{"formula": "PrAl3Br12", "sg": "P3121", "xc": "r²SCAN+rVV10", "elastic tensor component C11 [GPa]": 14.7, "elastic tensor component C12 [GPa]": 6.1, "elastic tensor component C13 [GPa]": 6.3, "elastic tensor component C33 [GPa]": 21.1, "elastic tensor component C44 [GPa]": 5.1, "elastic tensor component C14 [GPa]": 1.0}
{"formula": "Mg14ZrZn", "sg": "P-6m2", "xc": "r²SCAN", "elastic tensor component C11 [GPa]": 71.6, "elastic tensor component C12 [GPa]": 38.7, "elastic tensor component C13 [GPa]": 20.8, "elastic tensor component C33 [GPa]": 97.6, "elastic tensor component C44 [GPa]": 24.4}
{"formula": "Be2GeSiAs4", "sg": "I-4", "xc": "r²SCAN", "elastic tensor component C16 [GPa]": 0.3}
{"formula": "BiCu3Se4", "sg": "Pmn21", "xc": "r²SCAN", "elastic tensor component C44 [GPa]": 11.0, "elastic tensor component C55 [GPa]": 11.5, "elastic tensor component C66 [GPa]": 14.3}
{"formula": "Sc6IrGa5", "sg": "Cmmm", "xc": "r²SCAN", "elastic tensor component C11 [GPa]": 176, "elastic tensor component C12 [GPa]": 23.4, "elastic tensor component C13 [GPa]": 84.2, "elastic tensor component C22 [GPa]": 179, "elastic tensor component C23 [GPa]": 78.4, "elastic tensor component C33 [GPa]": 126}
{"formula": "TlSe-type InGaTe2", "sg": "I4/mcm", "xc": "r²SCAN+rVV10", "elastic tensor component C11 [GPa]": 36.8, "elastic tensor component C12 [GPa]": 13.8, "elastic tensor component C13 [GPa]": 17.3, "elastic tensor component C33 [GPa]": 69.7, "elastic tensor component C44 [GPa]": 18.9, "elastic tensor component C66 [GPa]": 16.5}
{"formula": "TaMoS4", "sg": "Pm", "xc": "r²SCAN+rVV10", "elastic tensor component C46 [GPa]": 3.1}
{"formula": "MgCd4S5", "sg": "I-4", "xc": "r²SCAN+rVV10 and r²SCAN", "elastic tensor component C16 [GPa]": 8.0}
{"formula": "V6Mo", "sg": "R-3", "xc": "r²SCAN", "elastic tensor component C15 [GPa]": 21.1}
{"formula": "BaSi2TeO8", "sg": "C2/m", "xc": "r²SCAN", "elastic tensor component C44 [GPa]": 44.7, "elastic tensor component C55 [GPa]": 45.8, "elastic tensor component C66 [GPa]": 54.4, "elastic tensor component C15 [GPa]": -18.4, "elastic tensor component C25 [GPa]": -21.7, "elastic tensor component C35 [GPa]": -20.6}
{"formula": "Na5Li3Ti2S8", "sg": "C2/c", "xc": "r²SCAN", "elastic tensor component C46 [GPa]": 1.6}
{"formula": "K3TiCl6", "sg": "P21/c", "xc": "r²SCAN+U+rVV10", "elastic tensor component C44 [GPa]": 12.9, "elastic tensor component C55 [GPa]": 10.4, "elastic tensor component C66 [GPa]": 9.3, "elastic tensor component C15 [GPa]": -0.9, "elastic tensor component C25 [GPa]": -0.2, "elastic tensor component C35 [GPa]": 0.3}
{"formula": "LiDyW2O8", "sg": "P2/c", "xc": "r²SCAN", "elastic tensor component C11 [GPa]": 201, "elastic tensor component C12 [GPa]": 62.6, "elastic tensor component C13 [GPa]": 82.1, "elastic tensor component C22 [GPa]": 117, "elastic tensor component C23 [GPa]": 64.6, "elastic tensor component C33 [GPa]": 201}
{"formula": "Mg13Mn", "sg": "C2/m", "xc": "r²SCAN", "elastic tensor component C46 [GPa]": 1.8}
{"formula": "KCrV2O7", "sg": "P2/c", "xc": "r²SCAN+U", "elastic tensor component C44 [GPa]": 69.8, "elastic tensor component C55 [GPa]": 30.1, "elastic tensor component C66 [GPa]": 35.5, "elastic tensor component C15 [GPa]": -2.1, "elastic tensor component C25 [GPa]": -8.9, "elastic tensor component C35 [GPa]": -25.1}
{"formula": "NaCa2ReN4", "sg": "Pmn21", "xc": "r²SCAN", "elastic tensor component C11 [GPa]": 113, "elastic tensor component C12 [GPa]": 78.9, "elastic tensor component C13 [GPa]": 60.9, "elastic tensor component C22 [GPa]": 113, "elastic tensor component C23 [GPa]": 49.9, "elastic tensor component C33 [GPa]": 52.0}
{"formula": "C10H8CdClN3S", "sg": "P-1", "xc": "r²SCAN+rVV10", "elastic tensor component C45 [GPa]": 2.8, "elastic tensor component C46 [GPa]": -0.5, "elastic tensor component C56 [GPa]": 0.3}
{"formula": "AgScSe2", "sg": "P-3m1", "xc": "r²SCAN", "elastic tensor component C11 [GPa]": 113, "elastic tensor component C12 [GPa]": 48.8, "elastic tensor component C13 [GPa]": 46.5, "elastic tensor component C33 [GPa]": 108, "elastic tensor component C44 [GPa]": 12.8, "elastic tensor component C14 [GPa]": 3.2}
{"formula": "Ca3Cu2Ge4", "sg": "C2/m", "xc": "r²SCAN", "elastic tensor component C46 [GPa]": -8.7}
{"formula": "SC16 GaAs", "xc": "r²SCAN", "elastic tensor component C11 [GPa]": 136, "elastic tensor component C12 [GPa]": 34.2, "elastic tensor component C44 [GPa]": 52.0}
{"formula": "KNaSnF6", "sg": "Pna21", "xc": "r²SCAN", "elastic tensor component C11 [GPa]": 40.7, "elastic tensor component C12 [GPa]": 26.8, "elastic tensor component C13 [GPa]": 10.9, "elastic tensor component C22 [GPa]": 51.2, "elastic tensor component C23 [GPa]": 21.9, "elastic tensor component C33 [GPa]": 63.4}
{"formula": "Pt3CuZn4", "sg": "I4/mmm", "xc": "r²SCAN", "elastic tensor component C11 [GPa]": 249, "elastic tensor component C12 [GPa]": 140, "elastic tensor component C13 [GPa]": 155, "elastic tensor component C33 [GPa]": 213, "elastic tensor component C44 [GPa]": 80.1, "elastic tensor component C66 [GPa]": 93.4}
{"formula": "Ag2SiO3", "sg": "P212121", "xc": "r²SCAN", "elastic tensor component C44 [GPa]": 26.3, "elastic tensor component C55 [GPa]": 24.1, "elastic tensor component C66 [GPa]": 22.3}
{"formula": "YScGa3", "sg": "Cmcm", "xc": "r²SCAN", "elastic tensor component C11 [GPa]": 121, "elastic tensor component C12 [GPa]": 38.4, "elastic tensor component C13 [GPa]": 43.3, "elastic tensor component C22 [GPa]": 193, "elastic tensor component C23 [GPa]": 46.3, "elastic tensor component C33 [GPa]": 182}
{"formula": "Sc6GeP2S3", "sg": "C2/m", "xc": "r²SCAN", "elastic tensor component C11 [GPa]": 209, "elastic tensor component C12 [GPa]": 39.6, "elastic tensor component C13 [GPa]": 39.5, "elastic tensor component C22 [GPa]": 182, "elastic tensor component C23 [GPa]": 71.6, "elastic tensor component C33 [GPa]": 179}
{"formula": "PdC10N2H10Cl2", "sg": "P-1", "xc": "r²SCAN+rVV10", "elastic tensor component C45 [GPa]": -0.1, "elastic tensor component C46 [GPa]": -1.3, "elastic tensor component C56 [GPa]": 1.6}
{"formula": "SrMg2AuSn", "sg": "I4mm", "xc": "r²SCAN", "elastic tensor component C11 [GPa]": 88.1, "elastic tensor component C12 [GPa]": 20.2, "elastic tensor component C13 [GPa]": 38.6, "elastic tensor component C33 [GPa]": 85.7, "elastic tensor component C44 [GPa]": 21.4, "elastic tensor component C66 [GPa]": 25.1}
{"formula": "VO2", "sg": "P1", "xc": "r²SCAN+U", "elastic tensor component C44 [GPa]": 99.1, "elastic tensor component C55 [GPa]": 92.1, "elastic tensor component C66 [GPa]": 78.7, "elastic tensor component C14 [GPa]": 7.9, "elastic tensor component C15 [GPa]": -12.1, "elastic tensor component C16 [GPa]": 0.0}
{"formula": "ZrPtCuIn", "sg": "F-43m", "xc": "r²SCAN", "elastic tensor component C11 [GPa]": 177, "elastic tensor component C12 [GPa]": 145, "elastic tensor component C44 [GPa]": 74.5}
{"formula": "IrSbSe", "sg": "P21/c", "xc": "r²SCAN", "elastic tensor component C46 [GPa]": -21.5}
{"formula": "Cd2Sn2Sb3P", "sg": "C2", "xc": "r²SCAN+rVV10", "elastic tensor component C11 [GPa]": 77.8, "elastic tensor component C12 [GPa]": 39.0, "elastic tensor component C13 [GPa]": 29.6, "elastic tensor component C22 [GPa]": 69.6, "elastic tensor component C23 [GPa]": 40.3, "elastic tensor component C33 [GPa]": 77.4}
{"formula": "SrCrSi4O10", "sg": "P4/ncc", "xc": "r²SCAN+U", "elastic tensor component C11 [GPa]": 203, "elastic tensor component C12 [GPa]": 93.8, "elastic tensor component C13 [GPa]": 62.1, "elastic tensor component C33 [GPa]": 108, "elastic tensor component C44 [GPa]": 22.5, "elastic tensor component C66 [GPa]": 65.3}